Boltzmann equation in the hybrid HSE06 predicts that CaRh2O4 [Pnma] has a wave-like tunneling fraction of κL at 300 K from the Boltzmann transport equation with HSE06 of 2.05 %, a ratio of maximum to minimum directional lattice thermal conductivity at 300 K from the Boltzmann transport equation with HSE06 of 3.89, a phonon thermal conductivity κph at 300 K in the direction of poorest heat conduction, calculated with HSE06 of 10.3 W/(m·K), a phonon ⟨Γ/ω⟩ at 300 K (HSE06, BTE) of 0.78 % and an average lattice thermal conductivity at 300 K from the Boltzmann transport equation (HSE06) of 21.46 W/(m·K).